Simulation summary

formula	space group	lab value	method	result
MnInCr4Se8	F-43m	-	r2SCAN	magnetisation 0.66 T; spin polarisation at Fermi level 90 %
CoIr5Ga4	P4/mmm	-	r2SCAN	magnetisation 0.23 T; spin polarisation at Fermi level -33 %
Fe2RuGa	F-43m	-	r2SCAN	magnetisation 1.36 T; spin polarisation at Fermi level -54 %
Li2Pb2NpO6	P-3	-	r²SCAN+rVV10	magnetisation 0.067 T
Gd2In	P6_3/mmc	-	r2SCAN	magnetisation 2.06 T; spin polarisation at Fermi level 39 %
Cs2Ba2PuO6	C2/m	-	r²SCAN+U	magnetisation 0.091 T
Y3MnO7	C222_1	-	r²SCAN+U	magnetisation 0.34 T
CeAu4Si2	Cmmm	-	r2SCAN	magnetisation 0.092 T; spin polarisation at Fermi level 9 %
AmCl5	P-1	-	r²SCAN+rVV10	magnetisation 0.44 T
Fe4Ni	I4/m	Fe0.8Ni0.2 (alloy): saturation moment per atom 2.22 μB	r2SCAN	magnetisation 2.40 T; spin polarisation at Fermi level -57 %
CaRu2Zn2B	P4/mmm	-	r2SCAN	magnetisation 0.047 T; spin polarisation at Fermi level -19 %
Sc3Sn	Pm-3m	-	r2SCAN	magnetisation 0.34 T; spin polarisation at Fermi level 55 %